Computed values

La2(C4O4)(SO4)2·4H2O in P21/c by r²SCAN+rVV10 shifted to the HSE06 gap -> E$_{onset}$ (direct absorption, α = 1/μm) 4.55 eV, calculated excess of the optical onset over the energy gap 0.09 eV, E$_{onset}$ (direct absorption, α = 10/μm) 4.97 eV, optical absorption coefficient for vertical transitions at a wavelength of 589 nm 0.00 per μm, theoretical maximum power conversion efficiency of a 0.5 μm thick solar cell from direct absorption 0.0 %